{"compound": "ZrNbP2", "space_group": "R3m", "method": "r2SCAN", "unit cell volume (hexagonal axes) [Å³]": 208.4, "number of atoms in the cell": 12}
{"compound": "MnGeBr4", "space_group": "C2/m", "method": "r2SCAN+U+rVV10", "unit cell volume (Z = 2) [Å³]": 337.2, "volume per atom [Å³]": 28.10}
{"compound": "NbCu", "space_group": "P4/mmm", "method": "MS2", "unit cell volume (2 atoms) [Å³]": 29.19}
{"compound": "Mn2FeCo2Ge", "space_group": "P-3m1", "method": "r2SCAN", "unit cell volume [Å³]": 69.66, "number of atoms in the cell": 6, "volume per atom [Å³]": 11.61}
{"compound": "ZnGaAsS", "space_group": "R3m", "method": "r2SCANh", "unit cell volume (hexagonal axes, 12 atoms) [Å³]": 254.4}
{"compound": "In4GaAl3As8", "space_group": "I-4m2", "method": "PBEsol", "unit cell volume [Å³]": 810.3, "number of formula units Z": 2, "volume per atom [Å³]": 25.32}
{"compound": "Ge4Sn", "space_group": "C2/m", "method": "r2SCAN", "unit cell volume [Å³]": 502.8, "number of formula units Z": 4}
{"compound": "Sr2PtZn", "space_group": "R3m", "method": "HSE06", "unit cell volume (hexagonal axes) [Å³]": 403.8, "number of atoms in the cell": 12, "volume per atom [Å³]": 33.65}
{"compound": "Ba3Sr2CaO6", "space_group": "C2", "method": "r2SCAN", "unit cell volume [Å³]": 448.4, "number of formula units Z": 2, "volume per atom [Å³]": 18.68}
{"compound": "Ti2Nb", "space_group": "I4/mmm", "method": "r2SCAN+SOC", "unit cell volume (Z = 2) [Å³]": 104.3, "volume per atom [Å³]": 17.39}
{"compound": "BiCl3", "space_group": "R-3c", "method": "r2SCAN", "unit cell volume (hexagonal axes) [Å³]": 715.7, "number of atoms in the cell": 24}
{"compound": "CsPN2", "space_group": "Fd-3m", "method": "rVV10", "unit cell volume (Z = 8) [Å³]": 454.7}
{"compound": "Hg5SSe4", "space_group": "I4/mmm", "method": "HSE06", "unit cell volume [Å³]": 461.6, "number of formula units Z": 2}
{"compound": "ZrNi2In3", "space_group": "P6/mmm", "method": "LDA", "unit cell volume (Z = 1) [Å³]": 104.9}
{"compound": "Rb3TlRe4Se10", "space_group": "R3", "method": "r2SCAN+rVV10", "unit cell volume (hexagonal axes) [Å³]": 4785, "number of atoms in the cell": 162}
{"compound": "ordered Hf0.5Zr0.5Br4", "space_group": "P2", "method": "PBE+D3(BJ)", "unit cell volume (10 atoms) [Å³]": 321.9}
{"compound": "Zr2PdSb3", "space_group": "P-4m2", "method": "r2SCAN+SOC", "unit cell volume (6 atoms) [Å³]": 135.2, "volume per atom [Å³]": 22.54}
{"compound": "Ta3Mo2WB6", "space_group": "C2", "method": "PBEsol", "unit cell volume (Z = 2) [Å³]": 255.1, "volume per atom [Å³]": 10.63}
{"compound": "InCu7O4", "space_group": "C2/m", "method": "PBEsol", "unit cell volume [Å³]": 332.9, "number of formula units Z": 2}
{"compound": "ordered Ga0.2Al0.8As", "space_group": "R3m", "method": "r2SCAN", "unit cell volume (hexagonal axes, 30 atoms) [Å³]": 685.8}
{"compound": "YFe3Ni2", "space_group": "P6/mmm", "method": "PBE", "unit cell volume (6 atoms) [Å³]": 85.74}
{"compound": "FePt2Ni", "space_group": "Pmmm", "method": "SevenNet-l3i5 (machine-learned potential)", "unit cell volume [Å³]": 54.51, "number of atoms in the cell": 4}
{"compound": "TaMoAu", "space_group": "Cmmm", "method": "vdW-DF-cx", "unit cell volume [Å³]": 198.5, "number of formula units Z": 4, "volume per atom [Å³]": 16.54}
{"compound": "Ta3Nb2Au", "space_group": "P4/mmm", "method": "HSE06", "unit cell volume (Z = 1) [Å³]": 107.1}
{"compound": "Mg3HgTe4", "space_group": "P-43m", "method": "PBEsol", "unit cell volume [Å³]": 269.0, "number of formula units Z": 1, "volume per atom [Å³]": 33.62}
{"compound": "bcc Pd", "method": "AM05", "unit cell volume [Å³]": 29.16, "number of atoms in the cell": 2, "volume per atom [Å³]": 14.58}
{"compound": "AuCu5Al2", "space_group": "I4/mmm", "method": "optPBE-vdW", "unit cell volume [Å³]": 217.7, "number of atoms in the cell": 16}
{"compound": "Fe5Ni7", "space_group": "P4/mmm", "method": "r2SCAN", "unit cell volume (12 atoms) [Å³]": 132.5}
{"compound": "SrTiO3", "space_group": "P4mm", "method": "SCAN", "unit cell volume (Z = 1) [Å³]": 59.76, "volume per atom [Å³]": 11.95}
{"compound": "Sn8S3SeTe4", "space_group": "R-3m", "method": "PET-OMat-S (machine-learned potential)", "unit cell volume (hexagonal axes) [Å³]": 1396, "number of formula units Z": 3}
{"compound": "ScRu2", "space_group": "P6_3/mmc", "method": "r2SCAN", "unit cell volume (12 atoms) [Å³]": 194.4}
{"compound": "Au3InSbBi", "space_group": "P2_1/m", "method": "PBEsol", "unit cell volume [Å³]": 270.2, "number of formula units Z": 2, "volume per atom [Å³]": 22.52}